DFT results

formula; space group; case; method; result
FeMo₂; P3̄m1; at 2.5 GPa; SevenNet-l3i5 (machine-learned potential); atomic volume 14.0 Å³ per atom
FrNa3Li12Ge4O16; I4/m; -; r2SCAN; "principal component of the electric field gradient at the francium site -1.91 ×10²¹ V/m²; quadrupole asymmetry parameter for francium 0.00; principal component of the electric field gradient at the germanium site 3.53 ×10²¹ V/m²; quadrupole asymmetry parameter for germanium 0.08; absolute value of the nuclear quadrupole coupling constant of germanium 16.7 MHz; highest nuclear quadrupole resonance frequency of germanium 2.79 MHz"